DFT results

Mg$_2$(BO$_3$)(OH) [P2$_1$, monoclinic]; HSE06 hybrid DFT; computed min. direct gap: 6.12 eV
HfIr$_3$/Ge(111) Schottky contact; r2SCAN with HSE06 band edges (remark: this method failed its lab check); n-type barrier height: 0.70 eV; p-type barrier height: -0.04 eV
Y3CoO6 [R-3]; r2SCAN meta-GGA; theoretical density: 5.40 g/cm³; E$_{compound}$ − E$_{competing}$ phases: 66 meV atom⁻¹; energy of cohesion: 6.59 eV atom⁻¹
Zr6Ti4Al3Sb3 [P-62m]; r2SCAN meta-GGA; heat of formation: -0.64 eV atom⁻¹
Gd$_3$Si$_5$/Si(100) Schottky contact, with segregated Sr; r2SCAN meta-GGA; specific interfacial energy: 0.78 J m-2
Rb4Mn3F10 [I4/mmm]; r2SCAN+U; computed energy band gap: 4.17 eV
NiAg$_2$Zn$_3$ [P4/mmm, tetragonal]; DFT (PBEsol) (remark: doubtful); free-carrier plasma energy averaged over all directions: 7.656 eV; Drude ħω_p (ab-plane component): 7.748 eV
K$_2$(OH)Br [P2$_1$/m, monoclinic], p-type carriers; r2SCAN+SOC (remark: The holes are so heavy that they may hop rather than move in bands, which the calculation assumes); highest power factor normalised by the relaxation time at room temperature: 6.2 ×10¹⁰ W/(m K² s); highest power factor normalised by the relaxation time at 600 K: 5.8 ×10¹⁰ W/(m K² s); highest power factor normalised by the relaxation time at 900 K: 4.9 ×10¹⁰ W/(m K² s)
Ca$_4$Ti$_3$SnSi$_4$O$_{20}$ [P$\bar{1}$, triclinic]; r2SCAN meta-GGA; shear modulus of elasticity: 69.7 GPa; Young's modulus: 178 GPa; Poisson's ratio ν: 0.28; theoretical density: 3.79 g/cm³; bulk modulus B: 126 GPa; Ranganathan–Ostoja-Starzewski anisotropy index: 1.5
Sr3P6O6N8 [P-3], O vacancy, in equilibrium with the phases into which the crystal would decompose; r2SCAN with HSE06 band edges (remark: further charges may be stable); defect formation energy E^f for a mid-gap Fermi level: 1.10 eV
Ba$_4$Zr$_3$O$_{10}$(102) [I4/mmm, tetragonal], terminated by ZrO$_2$ over BaO, BaO, ZrO$_2$ and BaO; r2SCAN meta-GGA; surface formation energy: 1.39 J m-2
Na$_3$Tl$_3$PbCl$_8$ [R$\bar{3}$m, rhombohedral]; r2SCAN+rVV10; energy above hull (E$_{hull}$): 50 meV atom⁻¹; energy of cohesion: 3.20 eV atom⁻¹; theoretical density: 4.57 g/cm³; energy of formation including the spin-orbit interaction: -1.535 eV atom⁻¹
CaGaAs [Cmcm, orthorhombic]; r2SCAN meta-GGA; Ca 3d contribution to N(E$_F$) in states per eV per Ca atom: 0.036; Ga 4s contribution to N(E$_F$) in states per eV per Ga atom: 0.021; Ga 4p contribution to N(E$_F$) in states per eV per Ga atom: 0.031; As 4s contribution to N(E$_F$) in states per eV per As atom: 0.00; As 4p contribution to N(E$_F$) in states per eV per As atom: 0.021
Sc2GaTiO6 [Pna21]; r2SCAN+U; heat of formation: -3.27 eV atom⁻¹
La$_2$Hf$_2$O$_7$(110) [Fd$\bar{3}$m] with a W(110) [Im$\bar{3}$m] overlayer; r2SCAN+rVV10; minimum interfacial distance: 1.88 Å; interfacial dipole energy: 2.03 eV
Ti$_8$CoCu$_3$ [P4/mmm, tetragonal]; r2SCAN meta-GGA; heat of formation: -0.15 eV atom⁻¹